DFT results

Formula & Theory & Remark & Result \\
\hline
ZnF2 (101) with a ZrH2 (101) overlayer & r2SCAN+rVV10 & this method failed a lab check: work of separation & work of separation 1.22 J/m² \\
RuAl (110) with a CrB (010) overlayer & r2SCAN+rVV10 & - & work of separation 4.95 J/m²; shortest distance across 2.15 Å \\
I4/m Ba2CaWO6(001) on I4mm Pb2ZrTiO6(110) [perovskite (100)] & r2SCAN+rVV10 & - & work of separation 2.81 J/m²; shortest distance across 1.84 Å; interface dipole -1.88 eV \\
TiC (100) with a Hf2Si (001) overlayer, coincidence cell 2 & r2SCAN+rVV10 & - & work of separation 3.89 J/m²; shortest distance across 2.18 Å; contact potential -0.391 eV \\
Ti2N (110) with a Sn (101) overlayer & r2SCAN+rVV10 & - & work of separation 3.59 J/m²; shortest distance across 2.81 Å; contact potential 0.763 eV \\
R-3 ScCl3(0001) on P63mc ZnO(0001)A & r2SCAN+rVV10 & - & work of separation 1.22 J/m²; shortest distance across 1.96 Å; interface dipole 1.07 eV \\
Ca(001) on WC-ended W2C(110) (ζ-Fe2N structure) & r2SCAN+rVV10 & - & work of separation 2.67 J/m²; work of adhesion (at most twice the metal's surface energy) 1.10 J/m²; contact angle 0 degrees; spacing 1.53 Å \\
CuGaSe2 (103) with a RbAgO (100) overlayer & r2SCAN+rVV10 & - & work of separation 0.910 J/m²; shortest distance across 1.82 Å; interface dipole -2.54 eV \\
AlAs (110) with a ZnO (11-20) overlayer & r2SCAN+rVV10 & - & work of separation 1.41 J/m²; shortest distance across 1.76 Å; interface dipole -0.391 eV \\
Ag3AsS3 (11-20) with a PrH2 (111) overlayer & r2SCAN+rVV10 & this method failed a lab check: work of separation & work of separation 1.70 J/m² \\
CaMg2Bi2 (10-11) with a hexagonal CdSe (10-10) overlayer & r2SCAN+rVV10 & - & work of separation 0.56 J/m²; shortest distance across 2.57 Å \\
CaMg2Sb2 (10-11) with a KCl (100) overlayer & r2SCAN+rVV10 & - & work of separation 0.405 J/m²; shortest distance across 2.52 Å; interface dipole -1.54 eV \\
BaSnO3 (100) with a BiOI (001) overlayer, coincidence cell 3 & r2SCAN+rVV10 & - & work of separation 0.321 J/m²; shortest distance across 3.33 Å; interface dipole -0.279 eV \\
YOF (0001) with a CdF2 (111) overlayer & r2SCAN+rVV10 & - & work of separation 1.27 J/m²; shortest distance across 2.29 Å; interface dipole -0.284 eV \\
ZrSiO4 (100) with a Ti2AlN (10-10) overlayer & r2SCAN+rVV10 & this method failed a lab check: work of separation & work of separation 0.78 J/m² \\
P-31m Ta2N(10-10) on Ibam Ba2ZnBi2(010) & r2SCAN+rVV10 & this method failed a lab check: work of separation & work of separation 1.71 J/m² \\